hexagonal CuMnS<sub>2</sub> [P6<sub>3</sub>/mmc, no. 194], on the lattice of CuCoS2 by PBEsol+DMFT -> maximum long-time d-shell magnetic moment in the paramagnetic phase 2.835 Bohr magnetons, instantaneous d-shell moment (maximum over sites) 3.161 Bohr magnetons
orthorhombic K<sub>2</sub>PdF<sub>3</sub>Br [Amm2, no. 38], (0 1 0) surface plane, 19.8 Å film by GAM -> VBM depth below vacuum 4.80 eV
rhombohedral Rb<sub>2</sub>FeSe<sub>2</sub>O<sub>6</sub> [R-3m, no. 166], on the lattice of K2FeSe2O6 by r2SCAN meta-GGA -> net magnetization 0.36 μ_B/atom
monoclinic Zn<sub>2</sub>NiSbO<sub>6</sub> [P2<sub>1</sub>/m, no. 11] by r²SCAN+U -> largest on-site spin moment (sphere-integrated) 1.17 Bohr magnetons, stabilization energy of the best altermagnetic state over the best competing magnetic state -18 meV per magnetic atom